crystal  space group  method  cell volume V [Å³]  number of atoms in the cell
Ga₂Ag₂LaMg  P3̄m1  PET-MAD-S 1.6 (machine-learned potential)  126.0  6